Within r2SCAN+rVV10, Fr2TlAuCl6 (space group Fm-3m) is found to have a field gradient Vzz (Fr) of 0.00 ×10²¹ V/m², a field gradient Vzz (Tl) of 0.00 ×10²¹ V/m², a field gradient Vzz (Au) of 0.00 ×10²¹ V/m², a field gradient Vzz (Cl) of 19.3 ×10²¹ V/m², a field gradient's asymmetry (Cl) of 0.00 and a quadrupole coupling size (Cl) of 38.0 MHz.